First-principles data

Q: What does r²SCAN give for NiTaO₄ [No. 109]?
A: The net spin moment is 0.17 Bohr magnetons per atom.